According to DFT (PBEsol), the copper indium germanide Cu3In2Ge in P6/mmm has a cell volume of 103.4 Å³ and a number of atoms in the cell of 6.

At the DFT (PBEsol) level, melilite-type Ba2CdGe2O7 shows a cell volume V (Z = 2) of 409.5 Å³.

According to PET-OMat-S (machine-learned potential), AlRhH6 in R-3m has a unit cell volume (hexagonal axes, Z = 3) of 164.8 Å³ and a volume per atom of 6.867 Å³.

At the EAM (force field) level, the Pd-Co compound PdCo2 in P6_3/mmc shows a cell volume V (6 atoms) of 75.91 Å³ and a volume per atom of 12.65 Å³.

According to r2SCAN meta-GGA, the thorium palladium tin germanide Th3Pd3Sn2Ge in P6_3mc has a cell volume V (Z = 2) of 424.3 Å³.

At the Tersoff (force field) level, 14H-SiC shows a unit-cell volume of 274.3 Å³ and a number of atoms in the cell of 28.

According to r2SCAN meta-GGA, Ti4Nb2CdB10S2 in P-6m2 has a unit cell volume (19 atoms) of 208.6 Å³.

At the r²SCAN+D3(BJ)+SOC level, C5H7Br2N5 in Pnma shows a cell volume of 882.1 Å³ and a number of atoms in the cell of 76.